Computed values

With r2SCAN, we obtain for Sr2CaMg2 [P4/mbm] a unscreened plasma energy of free electrons of 3.94 eV, a least unscreened plasma energy over polarisations of 3.78 eV, a lowest plasmon of 8.94 eV, a plasmonic quality −ε1/ε2 at 633 nm of 2.9, a sunlight absorbed by an opaque piece of 21 % and a daylight through a 10 nm film of 66 %.
With r2SCAN, we obtain for YZnGa2 [Cmcm] a unscreened plasma energy of free electrons of 4.49 eV, a least unscreened plasma energy over polarisations of 4.20 eV, a lowest plasmon of 14.06 eV, a sunlight absorbed by an opaque piece of 40 %, a daylight through a 10 nm film of 16 % and a width of hyperbolic range of 0.00 eV.
Calculations on Ba2IrSnN [P4/mmm] with r²SCAN+rVV10 yield a unscreened plasma energy of free electrons of 4.22 eV, a least unscreened plasma energy over polarisations of 3.53 eV, a lowest plasmon of 10.53 eV, a plasmonic quality −ε1/ε2 at 633 nm of 0.98 and a sunlight absorbed by an opaque piece of 42 %.
With r2SCAN, we obtain for ZrNiPtZn [F-43m] a unscreened plasma energy of free electrons of 3.19 eV, a lowest plasmon of 14.29 eV, a sunlight absorbed by an opaque piece of 42 %, a daylight through a 10 nm film of 35 % and a mean interband ε2 from 800 to 2500 nm of 56.
With r2SCAN, we obtain for ScAl2Si [I4/mmm] a unscreened plasma energy of free electrons of 5.70 eV, a least unscreened plasma energy over polarisations of 5.56 eV, a lowest plasmon of 16.42 eV, a sunlight absorbed by an opaque piece of 37 %, a daylight through a 10 nm film of 13 % and a width of hyperbolic range of 0.00 eV.
With r2SCAN, we obtain for La2Cu2SnSi [P-6m2] a unscreened plasma energy of free electrons of 2.19 eV, a least unscreened plasma energy over polarisations of 0.68 eV, a lowest plasmon of 12.90 eV, a sunlight absorbed by an opaque piece of 51 %, a daylight through a 10 nm film of 35 % and a width of hyperbolic range of 0.00 eV.
With r2SCAN, we obtain for Y2Au6Al3 [R-3c] a unscreened plasma energy of free electrons of 2.94 eV, a least unscreened plasma energy over polarisations of 2.71 eV, a lowest plasmon of 12.06 eV, a plasmonic quality −ε1/ε2 at 633 nm of 0.42, a sunlight absorbed by an opaque piece of 40 % and a daylight through a 10 nm film of 32 %.
Calculations on Sc2ZrIr2 [P-3m1] with r2SCAN yield a unscreened plasma energy of free electrons of 4.36 eV, a lowest plasmon of 12.79 eV, a sunlight absorbed by an opaque piece of 50 %, a daylight through a 10 nm film of 19 %, a width of hyperbolic range of 0.00 eV and a mean interband ε2 from 800 to 2500 nm of 14.